Calculated properties

Within PET-OMat-S (machine-learned potential), BaSrMg2Ag2 [Fmm2] is found to have a unit cell volume of 729.0 Å³, a number of formula units Z of 4 and a volume per atom of 30.37 Å³. Within PBE, YGa$_2$Al$_3$N$_6$ [P3m1] is found to have a unit cell volume of 145.9 Å³, a number of atoms in the cell of 12 and a volume per atom of 12.16 Å³. Within GFN1-xTB (tight binding), Co$_4$GeSi$_3$ [R3] is found to have a unit cell volume (hexagonal axes) of 278.1 Å³, a number of formula units Z of 3 and a volume per atom of 11.59 Å³. Ru$_3$Ir [R-3m] was studied in r2SCAN, where its unit cell volume (hexagonal axes) equals 656.2 Å³ and its number of atoms in the cell equals 48.